With r2SCAN+U, we obtain for MnO₆Y₂Zn (P2₁/c) an energy above hull of 0.0 meV/atom and a density of 5.95 g/cm³.
With r2SCAN+rVV10, we obtain for CoTaTe₂ (P3m1) an energy above hull of 0.0 meV/atom, a cohesive energy of 4.97 eV/atom, a density of 8.69 g/cm³ and a formation energy with spin-orbit coupling of -0.379 eV/atom.
Experimentally, Cl2Ti (C6, P-3m1) has a density of 3.13 g/cm³. With r2SCAN+U+rVV10, we obtain for Cl₂Ti (Pc) an energy above hull of 114 meV/atom and a density of 3.03 g/cm³.
With r2SCAN+U, we obtain for FeO₇P₂Rb (P2₁/c) an energy above hull of 0.0 meV/atom and a density of 3.47 g/cm³.